Task: estimate the DFT-PBEsol result for rocksalt LiI (+1.5% equibiaxial strain in (001)).
Answer: min. optical phonon freq. at Γ (imag. as negative) 130.0 cm^-1

Q: What does DFT-PBEsol give for KF (Fm-3m) (-1.5% equibiaxial strain in (001))?
A: The min. optical phonon freq. at Γ (imag. as negative) is 170.1 cm^-1.